Calculated properties

We ran DFT-PBEsol on tetragonal VCuAl (space group I4mm) and found that its room-temperature resistivity is 26 micro-ohm cm.
When trigonal TiRhZn (space group P-3m1) is calculated with DFT-PBEsol, the room-temperature resistivity is 43 micro-ohm cm.
When rhombohedral Y$_{2}$PdTe (space group R-3m) is calculated with DFT-r2SCAN, the room-temperature resistivity is 79 micro-ohm cm.
When rhombohedral ordered ScSe$_{0.5}$S$_{0.5}$ (space group R-3m) is calculated with DFT-PBEsol, the room-temperature resistivity is 36 micro-ohm cm.
When tetragonal MnAu$_{2}$ (space group I4/mmm) is calculated with DFT-PBEsol, the room-temperature resistivity is 4 micro-ohm cm.
We ran DFT-r2SCAN on cubic Mg$_{3}$Ca (space group Fm-3m) (fixed Mg$_{3}$La cell) and found that its room-temperature resistivity is 13 micro-ohm cm.
When tetragonal Pt$_{2}$PdIn (space group P4/mmm) is calculated with PBEsol + spin-orbit coupling, the room-temperature resistivity is 24 micro-ohm cm.
We ran DFT-PBEsol on MAX-phase Ti$_{2}$CGe (+1.5% (10-10) biaxial strain) and found that its room-temperature resistivity is 17 micro-ohm cm. Measurements on unstrained Ti2CGe (211 MAX phase, P63/mmc) find a resistivity of 30 μΩ cm (300 K).
When SrPd5Ge2 (space group Immm) is calculated with DFT-r2SCAN, the room-temperature resistivity is 23 micro-ohm cm.
We ran DFT-PBEsol on orthorhombic CaIrCu (space group Imma) and found that its room-temperature resistivity is 51 micro-ohm cm.
When Sc3As2 (space group Pnma) is calculated with DFT-r2SCAN, the room-temperature resistivity is 89 micro-ohm cm.
When tetragonal Ir$_{2}$CuZn (space group P4mm) is calculated with DFT-PBEsol, the room-temperature resistivity is 21 micro-ohm cm.
We ran DFT-PBEsol on L10 FeNi (space group P4/mmm) and found that its room-temperature resistivity is 3 micro-ohm cm. When FeNi (Fm-3m) is measured, the resistivity is 45 μΩ cm.
When rock-salt TaC (space group Fm-3m) (+0.8% biaxial strain in the (110) plane) is calculated with DFT-PBEsol, the room-temperature resistivity is 16 micro-ohm cm. As measured, unstrained TaC (Fm-3m) has a resistivity of 25 μΩ cm (298 K).
We ran DFT-r2SCAN on orthorhombic ScAg$_{3}$ (space group Pmmn) and found that its room-temperature resistivity is 12 micro-ohm cm.
When TaVW2 (space group Imm2) (on the lattice of TaNbW2) is calculated with DFT-PBEsol, the room-temperature resistivity is 11 micro-ohm cm.
We ran DFT-r2SCAN on tetragonal Sc$_{2}$MgRh$_{4}$Ga (space group P4/mmm) and found that its room-temperature resistivity is 8 micro-ohm cm.
We ran DFT-r2SCAN on SrMg (space group Pm-3m) and found that its room-temperature resistivity is 19 micro-ohm cm.
We ran DFT-PBEsol on orthorhombic Co$_{2}$Ni (space group Cmcm) and found that its room-temperature resistivity is 2 micro-ohm cm.
When cubic ScTiMo$_{4}$ (space group F-43m) (fixed ScHfMo$_{4}$ cell) is calculated with DFT-r2SCAN, the room-temperature resistivity is 21 micro-ohm cm.
We ran DFT-PBEsol on L21 Co$_{2}$MnSi and found that its room-temperature resistivity is 11 micro-ohm cm. In experiments on it, the resistivity is 21.7 μΩ cm (full-Heusler, 300 K, given as conductivity).
When orthorhombic HfTaW (space group Imma) is calculated with DFT-PBEsol, the room-temperature resistivity is 24 micro-ohm cm.
When cubic TiAl$_{7}$ (space group Fm-3m) is calculated with DFT-PBEsol, the room-temperature resistivity is 20 micro-ohm cm.
We ran DFT-r2SCAN on Mg2ZrN2 (space group P-3m1) and found that its room-temperature resistivity is 17 micro-ohm cm.
We ran DFT-r2SCAN on Ni3Ga7 (space group Im-3m) and found that its room-temperature resistivity is 15 micro-ohm cm.
When tetragonal Hf$_{4}$CoP (space group I422) is calculated with DFT-PBEsol (remark: doubtful), the room-temperature resistivity is 141 micro-ohm cm.
We ran PBEsol + spin-orbit coupling on ThAs (space group Fm-3m) and found that its room-temperature resistivity is 15 micro-ohm cm.
We ran DFT-PBEsol on tetragonal Rh$_{2}$CuAl (space group P4/mmm) and found that its room-temperature resistivity is 15 micro-ohm cm.